Calculated properties

compound	symmetry	theory	result
NbS2	P63/mmc	PBE+D3(BJ)	conventional cell volume (Z = 2) 108.6 Å³
Zr3Mn3SiAs2	P-62m	r2SCAN meta-GGA	conventional cell volume 149.0 Å³; number of formula units Z 1; volume per atom 16.55 Å³